Crystal  Space group  Functional  Bulk modulus [GPa]
monoclinic Ca<sub>3</sub>IrO<sub>6</sub>  P2<sub>1</sub>/c  r2SCAN  130